Calculated properties

HgTaO3 (space group P41212) by r2SCAN => modulus of elasticity in shear 63 GPa, E-modulus 161 GPa
Zr2Ni (space group C2/m) by r2SCAN => Im ε_inter at ħω = 3 eV 16, Im ε_inter at ħω = 5 eV 8.7
ScIn2AlN4 (space group R3m), -1% (0001) biaxial strain by rev-vdW-DF2 => theoretical VBM–CBM gap 1.51 eV
MgI2(0001)/Sr2PdO3(001) stack by r²SCAN+rVV10 => work of separation W_sep 0.297 J m-2, smallest cross-interface atomic separation 3.50 Å, potential step due to the interface dipole -0.0195 eV